DFT results

Q: What does DFT (r2SCAN) give for YNiZn4 (Pmma)?
A: The interband part of Im ε(ω) at a photon energy of 0.5 eV is 96, the interband part of Im ε(ω) at a photon energy of 0.75 eV is 55, the interband part of Im ε(ω) at a photon energy of 1 eV is 39, the interband part of Im ε(ω) at a photon energy of 1.25 eV is 26, the interband part of Im ε(ω) at a photon energy of 1.5 eV is 18 and the interband part of Im ε(ω) at a photon energy of 2 eV is 16.